{"compound": "NbRhCo4", "space_group": "F-43m", "method": "DFT (r2SCAN)", "unit cell volume [Å³]": 297.2, "number of atoms in the cell": 24, "volume per atom [Å³]": 12.39}
{"compound": "Y2W", "space_group": "I4/mmm", "method": "DFT (r2SCAN)", "unit cell volume [Å³]": 159.4, "number of atoms in the cell": 6}
{"compound": "SnSi", "space_group": "Pmma", "method": "BLYP", "unit cell volume [Å³]": 118.3, "number of atoms in the cell": 4}
{"compound": "Tl4AcNp3O12", "space_group": "C2/m", "method": "r2SCAN+U", "unit cell volume [Å³]": 680.4, "number of atoms in the cell": 40}
{"compound": "tetragonal Ti₂PdSi₂", "space_group": "P4/mbm", "method": "DFT (r2SCAN)", "volume of the conventional unit cell (10 atoms) [Å³]": 147.1}
{"compound": "tetragonal ZrGaAl₂", "space_group": "I4/mmm", "method": "DFT-LDA", "unit-cell volume [Å³]": 134.0, "number of atoms in the cell": 8}
{"compound": "orthorhombic Ag₂GaBSe₄", "space_group": "Aem2", "method": "DFT (PBEsol)", "volume of the conventional unit cell [Å³]": 692.8, "number of formula units Z": 4, "volume per atom [Å³]": 21.65}
{"compound": "hexagonal NbPtIn", "space_group": "P6̄2m", "method": "PET-OMAD-S (machine-learned potential)", "unit cell volume (9 atoms) [Å³]": 156.2}
{"compound": "rhombohedral ZnSc₂TiO₆", "space_group": "R3", "method": "DFT-LDA", "unit-cell volume (hexagonal axes, 30 atoms) [Å³]": 319.5, "volume per atom [Å³]": 10.65}
{"compound": "monoclinic CsAgBiBr₆", "space_group": "C2", "method": "r2SCAN+rVV10", "unit cell volume (18 atoms) [Å³]": 711.4}
{"compound": "Hf2O", "space_group": "P42/mnm", "method": "SevenNet-l3i5 (machine-learned potential)", "unit cell volume (Z = 2) [Å³]": 92.62, "volume per atom [Å³]": 15.44}
{"compound": "Ca2Zn4AlSn3", "space_group": "C222", "method": "MACE-MPA-0 (machine-learned potential)", "volume of the conventional unit cell (Z = 2) [Å³]": 453.3}